Simulation summary

With PBE, we obtain for MgZnSiGeO6 (space group R3) (remark: doubtful) a hole mass (harmonic mean over directions) of 2.670 m_e.
Calculations on zinc-blende CdSe (space group No. 216) (+0.5% biaxial strain in the (001) plane) with RPBE yield a hole mass (harmonic mean over directions) of 0.166 m_e, an energy relative to the unstrained cell of 0.117 meV/atom and a mean in-plane stress, positive in tension of 0.201 GPa. Experiment gives unstrained CdSe (P63mc) a hole mass of 0.6 m_e.